crystal & symmetry & method & result \\
\hline
As2 Ba1 Th1 & R$\bar{3}$m, No. 166 & r2SCAN+rVV10 & mean net atomic charge of Ba from Bader analysis 1.33 e; mean net atomic charge of Th from Bader analysis 2.03 e; mean net atomic charge of As from Bader analysis -1.68 e \\
Al1 La2 S6 Sc1 & P2$_{1}$/c, No. 14 & r²SCAN & mean net atomic charge of La from Bader analysis 1.96 e; mean net atomic charge of Sc from Bader analysis 1.86 e; mean net atomic charge of Al from Bader analysis 2.37 e; mean net atomic charge of S from Bader analysis -1.36 e \\
Sc2Co5NiB2 & P4/mbm & r²SCAN & mean net atomic charge of Sc from Bader analysis 1.53 e; mean net atomic charge of Co from Bader analysis -0.31 e; mean net atomic charge of Ni from Bader analysis -0.28 e; mean net atomic charge of B from Bader analysis -0.62 e \\
magnesium metaphosphate & C2/c, No. 15 & r²SCAN & mean net atomic charge of Mg from Bader analysis 1.79 e; mean net atomic charge of P from Bader analysis 3.90 e; mean net atomic charge of O from Bader analysis -1.60 e \\
Al3 Mn1 Si2 Y3 & P$\bar{6}$2m, No. 189 & r²SCAN & mean net atomic charge of Y from Bader analysis 1.54 e; mean net atomic charge of Mn from Bader analysis -1.27 e; mean net atomic charge of Al from Bader analysis 0.44 e; mean net atomic charge of Si from Bader analysis -2.33 e \\
Ba2RhPt4Sb3 & P-4m2 & r²SCAN & mean net atomic charge of Ba from Bader analysis 1.31 e; mean net atomic charge of Rh from Bader analysis -0.11 e; mean net atomic charge of Pt from Bader analysis -0.90 e; mean net atomic charge of Sb from Bader analysis 0.36 e \\
dithorium triselenide & Pnma, No. 62 & r2SCAN+rVV10 & mean net atomic charge of Th from Bader analysis 1.89 e; mean net atomic charge of Se from Bader analysis -1.26 e \\
Al4 Ga1 Mg1 & Cmmm, No. 65 & r²SCAN & mean net atomic charge of Mg from Bader analysis 1.56 e; mean net atomic charge of Ga from Bader analysis -1.10 e; mean net atomic charge of Al from Bader analysis -0.12 e \\